DFT results

Q: What does r2SCAN+rVV10 give for melt-quenched amorphous Sb₀.₅₃Te₀.₀₆Se₀.₃S₀.₁₁ (remark: a learned potential made the glass)?
A: The volumetric mass density is 5.371 g cm⁻³, the Young's modulus of elasticity is 23.021 GPa, the average atomic coordination is 2.731, the bond length averaged over all bonds is 2.723 Å and the E_form is -0.087 eV/atom.

Task: estimate the DFT (r2SCAN) result for Zr₂Pd₂GaSb (space group No. 122) (remark: signs depend on the cell's orientation).
Answer: piezoelectric tensor component e14 -0.31 C/m² and piezoelectric tensor component e36 -0.26 C/m²

Q: What does DFT (PBEsol) give for a (100) slab of NbRhAs₂ (space group No. 62) (8.5 Å thick)?
A: The surface energy per unit area is 1.84 J/m^2.

Task: estimate the DFT (r2SCAN) result for Au2B (space group P63/mmc).
Answer: V/N 14.5 Å³/atom

Q: What does DFT (r2SCAN) give for RbCdGe (space group No. 14)?
A: The V/N is 30.3 Å³/atom.

Q: What does r2SCAN with HSE06 band edges give for the point defect V_{Si} in olivine-type Mg₂SiS₄ (remark: further charges may be stable)?
A: The ZPL energy for electron capture by the +1 charge state is 2.41 eV, the reorganization energy for electron capture by the q = +1 defect is 0.90 eV, the mean phonon energy of the q → q − 1 electron-capture transition with q = +1 is 32 meV, the lower-bound Huang-Rhys factor for capture of an electron by the defect with charge +1 is 27.9, the configuration-coordinate crossing-point barrier for electron capture by the +1 charge state is 0.63 eV and the luminescence band maximum for radiative capture of an electron by the defect with charge +1 is 1.51 eV.

Task: estimate the r2SCAN+rVV10 result for Ag₂SbTe₂Se (space group No. 36).
Answer: Sb–Se nearest-neighbor distance 2.56 Å, Ag–Se nearest-neighbor distance 2.59 Å and Ag–Te nearest-neighbor distance 2.74 Å

Task: estimate the DFT (r2SCAN) result for Ti₂TaPd₃ (space group No. 65).
Answer: shear modulus μ 64.4 GPa, Young's modulus of elasticity 173 GPa, Poisson's ratio 0.34, ρ_calc 10.6 g cm⁻³, incompressibility K 178 GPa and A^U 1.5

Task: estimate the DFT (r2SCAN) result for NbPdP (space group No. 62).
Answer: maximum ρλ over the transport axes 34.6 ×10⁻¹⁶ Ω m²

Task: estimate the DFT (r2SCAN) result for BaPtAuAs2 (space group P4/nmm).
Answer: reflectivity (450 nm) 43 %, reflectivity (550 nm) 43 %, reflectivity (633 nm) 41 % and reflectivity (650 nm) 43 %

Q: What does r2SCAN+rVV10 with HSE06 band edges give for the boron nitride/MoₓW₁₋ₓTe₂ (x = 0.25) vdW heterojunction?
A: The conduction band step from Mo₀.₂₅W₀.₇₅Te₂ to BN is 2.50 eV.

Task: estimate the hybrid DFT (HSE06) result for GeMoO₄ (space group No. 109) (remark: the magnetic order is undecided).
Answer: maximum magnetic moment on an individual atom 1.08 μB, saturation magnetization 0.38 T and energy of the lowest non-ferromagnetic order relative to the ferromagnetic state 1 meV per magnetic atom